First-principles data

- monoclinic C8H14ClN3O4S (space group P21): HSE calculated direct band gap 4.16 eV, calculated E_gap with SO coupling 4.16 eV
- rhombohedral TlBiSe2 (thallium bismuth selenide) (space group R-3m): HSE calculated direct band gap 0.50 eV